We ran r2SCAN+rVV10 on C8H10N4NiO6S2 [P-1] and found that its S_vib(50 K) is 28 J/(mol K), its S_vib(100 K) is 96 J/(mol K), its S_vib(200 K) is 229 J/(mol K), its S_vib(298 K) is 347 J/(mol K), its S_vib(600 K) is 648 J/(mol K) and its S_vib(1000 K) is 942 J/(mol K).

When Cu2AlSe2S [Cc] is calculated with DFT (r2SCAN), the S_vib(50 K) is 22.8 J/(mol K), the S_vib(100 K) is 66.6 J/(mol K), the S_vib(200 K) is 140.4 J/(mol K), the S_vib(298 K) is 192.6 J/(mol K), the S_vib(600 K) is 292.2 J/(mol K) and the S_vib(1000 K) is 367.8 J/(mol K).

We ran r2SCAN+U on NiGeF6 [P-31c] and found that its S_vib(50 K) is 8.0 J/(mol K), its S_vib(100 K) is 36.0 J/(mol K), its S_vib(200 K) is 102.4 J/(mol K), its S_vib(298 K) is 160.0 J/(mol K), its S_vib(600 K) is 282.4 J/(mol K) and its S_vib(1000 K) is 380.0 J/(mol K).

When Ag2Mn2GeS6 [C2/m] is calculated with DFT (r2SCAN), the S_vib(50 K) is 55 J/(mol K), the S_vib(100 K) is 133 J/(mol K), the S_vib(200 K) is 267 J/(mol K), the S_vib(298 K) is 364 J/(mol K), the S_vib(600 K) is 547 J/(mol K) and the S_vib(1000 K) is 685 J/(mol K).

When EuAl2Cl8 [P2/c] is calculated with r2SCAN+rVV10, the S_vib(50 K) is 60 J/(mol K), the S_vib(100 K) is 153 J/(mol K), the S_vib(200 K) is 289 J/(mol K), the S_vib(298 K) is 383 J/(mol K), the S_vib(600 K) is 564 J/(mol K) and the S_vib(1000 K) is 702 J/(mol K).

We ran DFT (r2SCAN) on trirutile lithium hexafluorotitanate (Li2TiF6) and found that its S_vib(50 K) is 9.0 J/(mol K), its S_vib(100 K) is 42.3 J/(mol K), its S_vib(200 K) is 121.5 J/(mol K), its S_vib(298 K) is 188.1 J/(mol K), its S_vib(600 K) is 327.6 J/(mol K) and its S_vib(1000 K) is 437.4 J/(mol K).

When Co2Mn3O8 [Pmn21] is calculated with r2SCAN+U, the S_vib(50 K) is 6 J/(mol K), the S_vib(100 K) is 35 J/(mol K), the S_vib(200 K) is 116 J/(mol K), the S_vib(298 K) is 198 J/(mol K), the S_vib(600 K) is 385 J/(mol K) and the S_vib(1000 K) is 541 J/(mol K).

When MnSiO3 [P21/c] is calculated with r2SCAN+U, the S_vib(50 K) is 5.0 J/(mol K), the S_vib(100 K) is 20.0 J/(mol K), the S_vib(200 K) is 54.5 J/(mol K), the S_vib(298 K) is 84.5 J/(mol K), the S_vib(600 K) is 154.0 J/(mol K) and the S_vib(1000 K) is 212.5 J/(mol K). As measured, MnSiO3 (P-1) has a standard entropy of 102.5 J/(mol K) (298 K).

When BiMg2ZrO6 [R3] is calculated with DFT (r2SCAN), the S_vib(50 K) is 10 J/(mol K), the S_vib(100 K) is 40 J/(mol K), the S_vib(200 K) is 118 J/(mol K), the S_vib(298 K) is 189 J/(mol K), the S_vib(600 K) is 343 J/(mol K) and the S_vib(1000 K) is 465 J/(mol K).

We ran DFT (r2SCAN) on ceria (CeO2) [Fm-3m] and found that its S_vib(50 K) is 3.3 J/(mol K), its S_vib(100 K) is 15.3 J/(mol K), its S_vib(200 K) is 42.3 J/(mol K), its S_vib(298 K) is 65.1 J/(mol K), its S_vib(600 K) is 112.2 J/(mol K) and its S_vib(1000 K) is 149.1 J/(mol K). In experiments on it, the standard entropy is 62.3 J/(mol K) (cerianite, 298.15 K).

We ran DFT (r2SCAN) on CaAu2O4 [I41/a] and found that its S_vib(50 K) is 11.9 J/(mol K), its S_vib(100 K) is 41.3 J/(mol K), its S_vib(200 K) is 100.1 J/(mol K), its S_vib(298 K) is 149.8 J/(mol K), its S_vib(600 K) is 255.5 J/(mol K) and its S_vib(1000 K) is 340.9 J/(mol K).

When MgMnB2O5 [P-1] is calculated with r2SCAN+U, the S_vib(50 K) is 5.4 J/(mol K), the S_vib(100 K) is 27.0 J/(mol K), the S_vib(200 K) is 81.0 J/(mol K), the S_vib(298 K) is 130.5 J/(mol K), the S_vib(600 K) is 247.5 J/(mol K) and the S_vib(1000 K) is 349.2 J/(mol K).

We ran DFT (r2SCAN) on Cu2Si2As3P [C2] and found that its S_vib(50 K) is 25.6 J/(mol K), its S_vib(100 K) is 76.0 J/(mol K), its S_vib(200 K) is 168.0 J/(mol K), its S_vib(298 K) is 235.2 J/(mol K), its S_vib(600 K) is 366.4 J/(mol K) and its S_vib(1000 K) is 466.4 J/(mol K).

We ran DFT (r2SCAN) on La3OsO7 [Cmcm] and found that its S_vib(50 K) is 25 J/(mol K), its S_vib(100 K) is 77 J/(mol K), its S_vib(200 K) is 179 J/(mol K), its S_vib(298 K) is 263 J/(mol K), its S_vib(600 K) is 434 J/(mol K) and its S_vib(1000 K) is 570 J/(mol K).

When SrTi2O5 [C2] is calculated with DFT (r2SCAN), the S_vib(50 K) is 12.8 J/(mol K), the S_vib(100 K) is 41.6 J/(mol K), the S_vib(200 K) is 104.8 J/(mol K), the S_vib(298 K) is 160.0 J/(mol K), the S_vib(600 K) is 279.2 J/(mol K) and the S_vib(1000 K) is 376.0 J/(mol K).

When orthorhombic MnNiSi is calculated with DFT (r2SCAN), the S_vib(50 K) is 2.7 J/(mol K), the S_vib(100 K) is 15.9 J/(mol K), the S_vib(200 K) is 46.8 J/(mol K), the S_vib(298 K) is 71.1 J/(mol K), the S_vib(600 K) is 119.7 J/(mol K) and the S_vib(1000 K) is 156.9 J/(mol K).